Simulation summary

Crystal & Space group & Method & MLIP-relaxed volume [A^3/atom] & MLIP formation energy (MLIP-relaxed structures) [eV per atom] & MLIP energy above competing phases (MLIP-relaxed structures) [meV atom⁻¹] \\
\hline
orthorhombic Y2SrBaS5 & No. 62 & the learned potential PET-MAD, at its own relaxed structure and not DFT's & 28.00 & -2.449 & 56 \\
cubic NiGe2 & No. 225 & the learned potential PET-OMATPES, at its own relaxed structure and not DFT's & 15.27 & -0.110 & 60 \\